Crystal, Space group, System, Theory, Remark, CBM depth below vacuum [eV]
tin tungstate (SnWO₄), P2₁3, "(201) surface plane, outermost layer O, subsurface O, Sn (out of SnO), O (out of SnO) and SnW, from the bulk band edges", HSE06, -, 2.50
KZnAs, P6₃/mmc, "(112̄0) surface plane, outermost layer KZnAs, subsurface KZnAs, from the bulk band edges", r2SCAN+rVV10, -, 2.90
BaGeO3, P212121, "(100) surface, ending in Ge over Ba2O6, from the bulk band edges", HSE06, -, 1.47
BaLa₂PdO₅, P4/mbm, "(101) surface plane, outermost layer La, subsurface 2 O, from the bulk band edges", r²SCAN, -, 1.05
InGa₂As₂Sb, Imm2, "(100) surface plane, 8.4 Å thick film", HSE03, -, 3.66
Sr₂Ru₃O₈, C2/m, "(100) surface plane, outermost layer Sr, subsurface 4 O, from the bulk band edges", HSE06, "The ionisation energy lies outside the usual range, so it may be wrong", 0.89
calcium gallogermanate (Ca₃Ga₂Ge₄O₁₄), C2, "(100) surface plane, outermost layer O, subsurface Ca, from the bulk band edges", r²SCAN, -, 3.79
ilmenite-type ZnSnO3, R-3, "(10-14) surface, ending in O over 2 O, from the bulk band edges", HSE06, -, 5.28